Simulation summary

compound, symmetry, system, theory, result
CaTe3O8, C2/c, at 300 K, r²SCAN, median speed (heat carriers along the best direction) 2.3 km/s; median lifetime (heat carriers along the best direction) 11 ps
BaBAsO5, P3121, at 300 K, r²SCAN, median speed (heat carriers) 2.6 km/s
NaNdSe2, No. 166, temp. 300 K, r2SCAN+rVV10, median speed (heat carriers along the worst direction) 1.1 km/s; median lifetime (heat carriers along the worst direction) 12 ps
Ca2GeBr6, P-31m, at 300 K, r2SCAN+rVV10, median speed (heat carriers along the worst direction) 0.96 km/s; median lifetime (heat carriers along the worst direction) 12 ps
La2Ta2O7F2, C2/m, at 300 K, r²SCAN, median speed (heat carriers along the best direction) 2.4 km/s; median lifetime (heat carriers along the best direction) 5.8 ps
CdBe4Te5, No. 119, temp. 300 K, r2SCAN+rVV10, median speed (heat carriers along the best direction) 1.4 km/s; median lifetime (heat carriers along the best direction) 28 ps
K2Pd2USe4, No. 12, temp. 300 K, r2SCAN+rVV10, median speed (heat carriers along the best direction) 1.3 km/s; median lifetime (heat carriers along the best direction) 9.1 ps
CaCu3O4, No. 65, temp. 300 K, r²SCAN, median speed (heat carriers along the worst direction) 2.6 km/s; median lifetime (heat carriers along the worst direction) 2.7 ps
Ba2CrS3, No. 62, temp. 300 K, r2SCAN+rVV10, median speed (heat carriers along the best direction) 1.3 km/s; median lifetime (heat carriers along the best direction) 7.5 ps
InAlSeS2, Cmc21, at 600 K, r2SCAN+rVV10, median speed (heat carriers along the worst direction) 1.5 km/s; median lifetime (heat carriers along the worst direction) 33 ps
BaSrAuN, No. 63, temp. 300 K, r2SCAN+rVV10, median speed (heat carriers along the best direction) 1.3 km/s; median lifetime (heat carriers along the best direction) 2.3 ps
MnNbO4, No. 12, temp. 600 K, r2SCAN+U, median speed (heat carriers along the worst direction) 2.0 km/s; median lifetime (heat carriers along the worst direction) 4.5 ps
KNb3O8, Cmcm, at 600 K, r²SCAN, median speed (heat carriers along the worst direction) 2.3 km/s; median lifetime (heat carriers along the worst direction) 12 ps
CdI2-type MgI2, P-3m1, at 300 K, r2SCAN+rVV10, median speed (heat carriers along the worst direction) 1.2 km/s; median lifetime (heat carriers along the worst direction) 25 ps
Cu2WS4, P-42m, at 300 K, r2SCAN+rVV10, median speed (heat carriers along the worst direction) 1.1 km/s; median lifetime (heat carriers along the worst direction) 38 ps
Sm2Zn(SO4)2(TeO3)2, P-1, at 300 K, r²SCAN, median speed (heat carriers) 2.3 km/s
NiMnP2O7, No. 5, temp. 300 K, r2SCAN+U, median speed (heat carriers) 2.5 km/s
CsKCa2Sb2, P4mm, at 300 K, r2SCAN+rVV10, median speed (heat carriers along the worst direction) 1.1 km/s; median lifetime (heat carriers along the worst direction) 8.1 ps
Ge4Se3S, No. 2, temp. 600 K, r2SCAN+rVV10, median speed (heat carriers along the worst direction) 1.3 km/s; median lifetime (heat carriers along the worst direction) 15 ps
MoTeSe, R3m, at 300 K, r2SCAN+rVV10, median speed (heat carriers along the worst direction) 1.1 km/s; median lifetime (heat carriers along the worst direction) 110 ps
Ca2Zn2P3, C2/m, at 300 K, r²SCAN, median speed (heat carriers along the best direction) 2.0 km/s; median lifetime (heat carriers along the best direction) 6.7 ps